Calculated properties

With DFT-r2SCAN, we obtain for I6 Na1 Rb2 Tl1 in R3̄ a formation energy from the elements of -1.2 eV per atom. With r2SCAN + spin-orbit coupling, we obtain for V4Cr3Rh in P4/mmm a magneto-crystalline anisotropy energy density K_MCA of -0.11 MJ/m³, a magnetic anisotropy energy (MAE) of -0.0097 meV per magnetic atom and a spin magnetization μ₀M of 0.07 T. With diffusion Monte Carlo on cohesion (with LDA's fixed nodes), we obtain for Mg3SeS2 in P-3m1 a cohesive energy E_coh from diffusion quantum Monte Carlo of 3.82 eV per atom. Calculations on selenium incorporated on the antimony sublattice (SeSb) in Cs1 Sb1 Sn1 in P3m1 (1/9 substitution) with DFT (LDA) (remark: doubtful: it includes the strain energy of another functional's geometry) yield a substitution energy E_sub of -0.1 eV. Calculations on RhNi3 in I4/mmm (on the lattice of CoNi3) with DFT-PBEsol yield a wavenumber of the lowest-lying optical phonon at the Brillouin zone centre (negative if imaginary) of 216.2 cm^-1. With TASK, we obtain for Cd2 Ge1 S4 in I4̄ a calculated Eg,dir^TASK − Eg,fund^TASK of 0.03 eV. With r2SCAN+rVV10, we obtain for Li2CaNpTe4 in P2/m a formation energy from the elements of -1.3 eV per atom. With r2SCAN+U, we obtain for Cr1 K2 O3 in C2/c a theoretical density of 3.22 g/cm^3 and an energy relative to the most stable decomposition products of 14 meV/atom.